Calculated properties

1. CsHf3SnSb4 (P6/mmm, hexagonal): r2SCAN+rVV10 magnetization M 0.00 μ_B/atom
2. Cs2PbSnF6 (R3, rhombohedral): r2SCAN+rVV10 magnetization M 0.00 μ_B/atom
3. LaPd2Al2 (P4/nmm, tetragonal): PBEsol magnetization M 0.00 μ_B/atom
4. MgAl3B2 (P3m1, trigonal): r²SCAN magnetization M 0.00 μ_B/atom
5. SrCaTl14 (P4mm): r²SCAN magnetization M 0.00 μ_B/atom
6. Li3CoMn2O6 (C2): r2SCAN+U magnetization M 0.00 μ_B/atom
7. Sn2SbAs (R-3m, rhombohedral): r2SCAN+rVV10 magnetization M 0.00 μ_B/atom
8. Lu3Ru9Si2B4 (P6/mmm, hexagonal): r²SCAN magnetization M 0.00 μ_B/atom
9. IrPtAg2 (P4/mmm, tetragonal): revTPSS magnetization M 0.18 μ_B/atom
10. CrNiRh (P21/m, monoclinic): r²SCAN magnetization M 0.00 μ_B/atom
11. MnV2F6 (P42/mnm, tetragonal): PBE magnetization M 0.11 μ_B/atom
12. K2NaRhF6 (Fm-3m, cubic): r²SCAN magnetization M 0.00 μ_B/atom